Simulation summary

C19H15NO2S (P-1); r2SCAN+rVV10; cell volume: 738.0 Å³; number of atoms in the cell: 76
Nb2RuPt (P4/mmm); PBEsol; unit cell volume (Z = 1): 62.63 Å³; volume per atom: 15.66 Å³
Hf3Ti5Ga2Al2 (P-3m1); r2SCAN; unit-cell volume: 210.8 Å³; number of formula units Z: 1; volume per atom: 17.57 Å³
LiRuCl2F4 (P-421m); r2SCAN+rVV10; unit cell volume (16 atoms): 236.3 Å³
InSb2Se4Br (C2/m); r2SCAN+D3; cell volume (Z = 4): 886.7 Å³
Na2Zn2(C2O4)3·2H2O (P21/c); r2SCAN+rVV10; unit cell volume (56 atoms): 605.9 Å³; volume per atom: 10.82 Å³
half-Heusler MgNiSb; LDA; cell volume V: 210.3 Å³; number of formula units Z: 4
spinel ZnCr2O4; r2SCAN; volume of the conventional unit cell (Z = 8): 575.1 Å³
CaZr3N4 (Pm-3m); r2SCAN; unit cell volume (Z = 1): 99.20 Å³
BaSr3Ti4O12 (P4/mmm); r2SCAN; unit cell volume (20 atoms): 242.6 Å³
In2S2Se (I41md); r2SCAN; cell volume V: 624.9 Å³; number of formula units Z: 4; volume per atom: 31.25 Å³
BiO(IO3) (Pca21); LDA; unit cell volume: 336.7 Å³; number of formula units Z: 4; volume per atom: 14.03 Å³
Li2SrF4 (I422); r2SCAN; volume of the unit cell: 174.2 Å³; number of formula units Z: 2; volume per atom: 12.44 Å³
CsRbI2 (P4/mmm); SCAN+rVV10; volume of the conventional unit cell (4 atoms): 178.2 Å³
Tl2LaPuSe4 (P2/m); r2SCAN+rVV10; volume of the conventional unit cell: 246.3 Å³; number of atoms in the cell: 8; volume per atom: 30.79 Å³
ZrB (Pnma); r2SCAN; unit cell volume (8 atoms): 108.7 Å³